According to r2SCAN, Cu$_{4}$Li$_{2}$Rb$_{6}$Te$_{3}$S$_{3}$ (space group Amm2) has a net moment per formula unit of 0.00 μB.

At the r2SCAN+rVV10 level, K6CuAsO2 (space group C2/m) shows a net magnetic moment of 0.00 μB per formula unit.